With r2SCAN, we obtain for Y₆MnSi₂S₁₄ [P3, no. 143] (T = 600 K) a 50% thermal conductivity accumulation frequency at 100 nm grain size of 47 cm⁻¹ and a 90% thermal conductivity accumulation frequency at 100 nm grain size of 112 cm⁻¹.